DFT results

1. diniobium carbide (Nb2C) in P-3m1, under uniaxial strain of -1.2% in the [0001] direction: PBEsol+DMFT electronic heat capacity coefficient 3.222 mJ/(mol K²) [lab value: unstrained NbC0.5 (alloy, orthorhombic): Sommerfeld coefficient 0.839 mJ/(mol K²)]
2. Pt2 Si2 Y1 in Fmmm: r2SCAN meta-GGA convex hull distance ΔE_hull 64 meV per atom, cohesive energy 6.07 eV per atom, Fermi-level density of states 0.38 per eV per atom, unenhanced Sommerfeld coefficient γ 4.50 mJ/(mol K²), ρ 10.37 g/cm^3, formation energy with SOC -1.086 eV per atom
3. Y2Pt3ZnAl4 in P-4m2: r2SCAN meta-GGA convex hull distance ΔE_hull 33 meV per atom, cohesive energy 5.15 eV per atom, Fermi-level density of states 0.58 per eV per atom, unenhanced Sommerfeld coefficient γ 13.7 mJ/(mol K²), ρ 8.48 g/cm^3, formation energy with SOC -1.034 eV per atom
4. pyrite-type MgSe2 in Pa-3: DFT-LDA frequency of the lowest Γ-point optical mode (negative values denote imaginary frequencies) 71.48 1/cm, average linear CTE at 300 K 11.59 ×10⁻⁶ K⁻¹, average Grüneisen parameter at 300 K 1.148, C_p at 300 K 70.74 J/(mol K), absolute entropy at 298.15 K 100.32 J/(mol K)
5. Ag1 O6 W1 Zn2 in P1: r2SCAN meta-GGA isochoric molar heat capacity at 50 K 44 J/(mol K), isochoric molar heat capacity at 100 K 95 J/(mol K), isochoric molar heat capacity at 200 K 161 J/(mol K), isochoric molar heat capacity at 298 K 196 J/(mol K), isochoric molar heat capacity at 600 K 232 J/(mol K), isochoric molar heat capacity at 1000 K 243 J/(mol K)
6. Ti2RhPtGa2 in P-6m2: PBEsol+DMFT electronic heat capacity coefficient 10.896 mJ/(mol K²)
7. Cu3 Nb2 O8 in P-1: harmonic phonons (r2SCAN, with PBEsol+U's Born charges) upper bound over lower bound of the lowest forbidden phonon frequency range (DFT-r2SCAN, 1 if there is none) 1.01, phonon zero-point energy computed with the r2SCAN functional 65.8 meV per atom, r2SCAN phonon entropy S_ph(298 K) 256 J/(mol K), C_v (r2SCAN, harmonic, T = 298 K) 250 J/(mol K)
8. Na1 Nb1 S6 in Cc: r2SCAN meta-GGA S_vib(50 K) 24.8 J/(mol K), S_vib(100 K) 72.0 J/(mol K), S_vib(200 K) 160.8 J/(mol K), S_vib(298 K) 227.2 J/(mol K), S_vib(600 K) 357.6 J/(mol K), S_vib(1000 K) 457.6 J/(mol K)
9. LaAlSe2 in Pm: r2SCAN meta-GGA S_vib(50 K) 15.6 J/(mol K), S_vib(100 K) 50.8 J/(mol K), S_vib(200 K) 105.6 J/(mol K), S_vib(298 K) 142.4 J/(mol K), S_vib(600 K) 210.0 J/(mol K), S_vib(1000 K) 260.8 J/(mol K)
10. Ba1 Ca3 Zn2 in P4mm: r2SCAN meta-GGA convex hull distance ΔE_hull 22 meV per atom, cohesive energy 2.02 eV per atom, Fermi-level density of states 0.73 per eV per atom, unenhanced Sommerfeld coefficient γ 10.38 mJ/(mol K²), ρ 3.25 g/cm^3
11. Ba2 Ca1 S4 Sr1 in P2/m: r2SCAN+rVV10 isochoric molar heat capacity at 50 K 61.6 J/(mol K), isochoric molar heat capacity at 100 K 132.8 J/(mol K), isochoric molar heat capacity at 200 K 178.4 J/(mol K), isochoric molar heat capacity at 298 K 189.6 J/(mol K), isochoric molar heat capacity at 600 K 196.8 J/(mol K), isochoric molar heat capacity at 1000 K 198.4 J/(mol K)
12. otavite (CdCO3) in R-3c: r2SCAN meta-GGA isochoric molar heat capacity at 50 K 19.0 J/(mol K), isochoric molar heat capacity at 100 K 43.0 J/(mol K), isochoric molar heat capacity at 200 K 66.5 J/(mol K), isochoric molar heat capacity at 298 K 80.0 J/(mol K), isochoric molar heat capacity at 600 K 104.0 J/(mol K), isochoric molar heat capacity at 1000 K 115.5 J/(mol K) [lab value: heat capacity 82 J/(mol K) (298 K)]
13. Al2 Ir1 Ta1 in P4/mmm: r2SCAN meta-GGA convex hull distance ΔE_hull 74 meV per atom, cohesive energy 6.24 eV per atom, Fermi-level density of states 0.23 per eV per atom, unenhanced Sommerfeld coefficient γ 2.16 mJ/(mol K²), ρ 11.85 g/cm^3, formation energy with SOC -0.658 eV per atom
14. amorphous Ta62B26N6Nb6: r2SCAN meta-GGA (remark: a learned potential made the glass) vibrational entropy at 300 K 3.44 k_B per atom, zero-point energy 48.8 meV per atom
15. La1 Ni9 Sr2 in R-3m: r2SCAN meta-GGA convex hull distance ΔE_hull 74 meV per atom, cohesive energy 4.18 eV per atom, Fermi-level density of states 0.61 per eV per atom, unenhanced Sommerfeld coefficient γ 17.3 mJ/(mol K²), ρ 7.63 g/cm^3
16. B1 Co1 La1 N1 in P4/nmm: PBEsol+DMFT electronic heat capacity coefficient 2.216 mJ/(mol K²)